DFT results

We ran r2SCAN shifted to the HSE06 gap on La5GdN6 in P1 and found that its n at 589 nm along the indicatrix axis 57° from the crystallographic c axis is 3.23, its n at 589 nm along the indicatrix axis 36° from the crystallographic c axis is 3.56 and its 589 nm refractive index along an indicatrix axis inclined at 27° to a is 3.54.